Calculated properties

- monoclinic Y$_4$Hf$_2$As$_3$P$_3$ (space group Cm): DFT-PBEsol volume of the conventional unit cell 505.8 Å³, number of formula units Z 2
- tetragonal AuCu2Mg (space group I4/mmm): DFT (LDA) volume of the conventional unit cell (Z = 2) 109.8 Å³, volume per atom 13.72 Å³
- TaNb2V2Mo (space group Cmmm): DFT-r2SCAN volume of the conventional unit cell 193.0 Å³, number of atoms in the cell 12
- CsCl-type rubidium bromide: DFT-PBEsol volume of the conventional unit cell 68.14 Å³, number of atoms in the cell 2, volume per atom 34.07 Å³
- hexagonal Fr$_2$KSb (space group P6$_3$/mmc): r2SCAN+rVV10 volume of the conventional unit cell 410.8 Å³, number of atoms in the cell 8
- cubic Mg$_7$Ag (space group Fm$\bar{3}$m): DFT-r2SCAN volume of the conventional unit cell (Z = 4) 681.9 Å³, volume per atom 21.31 Å³
- tetragonal MnFe$_2$Ni$_3$ (space group P4/mmm): MEAM (force field) volume of the conventional unit cell (Z = 1) 70.00 Å³, volume per atom 11.67 Å³
- trigonal CdZn$_5$Se$_4$Te$_2$ (space group P31m): DFT-r2SCAN volume of the conventional unit cell 307.1 Å³, number of atoms in the cell 12
- tetragonal RbPdVS$_4$ (space group I4/mcm): r2SCAN+rVV10 volume of the conventional unit cell (28 atoms) 778.1 Å³
- trigonal Ga$_2$NAs (space group P3m1): DFT-PBEsol volume of the conventional unit cell (Z = 1) 66.53 Å³
- trigonal ZrTaGaC (space group P$\bar{3}$m1): MACE-MPA-0 (machine-learned potential) volume of the conventional unit cell 125.4 Å³, number of atoms in the cell 8
- Mn3Co2O5 (space group R-3m): DFT-PBE volume of the conventional unit cell (hexagonal axes) 304.6 Å³, number of formula units Z 3
- rhombohedral gallium fluoride (space group R$\bar{3}$c): DFT-r2SCAN volume of the conventional unit cell (hexagonal axes) 276.5 Å³, number of atoms in the cell 24
- orthorhombic Cr$_6$AlSi$_2$B$_6$ (space group Cmmm): DFT-r2SCAN volume of the conventional unit cell (Z = 2) 267.9 Å³
- tetragonal La$_3$Pd$_2$O$_7$ (space group I4/mmm): DFT-PBEsol volume of the conventional unit cell 323.1 Å³, number of atoms in the cell 24, volume per atom 13.46 Å³
- monoclinic SbSeS (space group C2/m): optB88-vdW volume of the conventional unit cell 620.3 Å³, number of atoms in the cell 24